Computed values

compound  symmetry  method  cell volume V [Å³]  number of atoms in the cell  volume per atom [Å³]
Hf3TiPd12  P-3m1  HSE06  248.4  16  15.52